Computed values

| compound | symmetry | system | functional | remark | result |
|---|---|---|---|---|---|
| Mg4RhBi | C2/c | - | DFT (r2SCAN) | - | unscreened intraband plasma energy 2.43 eV; minimum Drude plasma frequency over polarization directions 1.85 eV; energy of the lowest plasmon mode 11.01 eV; total solar absorptance of an opaque surface 49 %; luminous transmittance of a 10 nm thick film 26 %; spectral width of the hyperbolic regime 0.00 eV |
| wurtzite boron phosphide | - | O_{P}, in the growth regime where the defect forms most readily | r2SCAN with HSE06 band edges | - | formation energy at the VBM for charge state +1 4.36 eV; formation energy at the VBM for charge state 0 4.38 eV; formation energy at the VBM for charge state -1 6.00 eV |
| SiBC:H glass (14 at.% Si, 52 at.% B, 14 at.% C and 20 at.% H, 2.063 g/cm3) | - | - | DFT (r2SCAN) | a learned potential made the glass | DC dielectric constant 12.739 |
| Sr6Au2Ga | Fmmm | - | r2SCAN+rVV10 | metallic, and in good metals electrons carry most of the heat | B/G 1.72; P-wave velocity VP 2.92 km/s; transverse acoustic velocity 1.67 km/s; Debye velocity 1.86 km/s; ΘD 168 K; minimum lattice thermal conductivity 0.32 W/m-K |